Crystal; Symmetry; Method; Computed band gap in the photodiode [eV]
orpiment (As2S3); P21/c; HSE06, with r2SCAN's spin-orbit correction; 2.72